{"compound": "WAs₂O₇", "space_group": "P2₁/c", "method": "r2SCAN+U", "volume of the conventional unit cell [Å³]": 660.0, "number of atoms in the cell": 40}
{"compound": "Al₄InAs₅", "space_group": "I-4", "method": "r2SCAN", "unit cell volume [Å³]": 477.0, "number of atoms in the cell": 20}
{"compound": "MgBeGe2P4", "space_group": "I-4", "method": "LDA", "conventional cell volume (Z = 2) [Å³]": 306.5}
{"compound": "MgHg₂O₃", "space_group": "Cmc2₁", "method": "SevenNet-l3i5 (machine-learned potential)", "unit-cell volume [Å³]": 387.8, "number of atoms in the cell": 24}
{"compound": "TcLiO₄", "space_group": "P2/c", "method": "r2SCAN", "unit cell volume (12 atoms) [Å³]": 131.9, "volume per atom [Å³]": 10.99}
{"compound": "In₂Sc₂Ca", "space_group": "P4/mbm", "method": "r2SCAN", "cell volume V (10 atoms) [Å³]": 251.9, "volume per atom [Å³]": 25.19}
{"compound": "Al₃GaPN₃", "space_group": "Pm", "method": "r2SCAN", "unit-cell volume (8 atoms) [Å³]": 100.7}
{"compound": "SrCaW2O8", "space_group": "I-4", "method": "SCAN+rVV10", "volume of the conventional unit cell [Å³]": 327.5, "number of formula units Z": 2}
{"compound": "NiPt₃Si₄", "space_group": "Cm", "method": "PET-OMat-S (machine-learned potential)", "volume of the unit cell (Z = 4) [Å³]": 465.2, "volume per atom [Å³]": 14.54}
{"compound": "CoNiAl2", "space_group": "Pmm2", "method": "PBE", "cell volume V [Å³]": 49.68, "number of formula units Z": 1, "volume per atom [Å³]": 12.42}
{"compound": "Al2Mo3O12", "space_group": "P21/c", "method": "r2SCAN", "unit cell volume [Å³]": 2035, "number of formula units Z": 8}
{"compound": "Ca3GdTe4", "space_group": "Pmmm", "method": "r2SCAN", "cell volume [Å³]": 253.2, "number of formula units Z": 1, "volume per atom [Å³]": 31.65}